Simulation summary

Cs6Tl4Ca5Br20 [P1] by r2SCAN+rVV10 => density 4.16 g/cm³, energy above competing phases 44 meV/atom, cohesive energy 3.47 eV/atom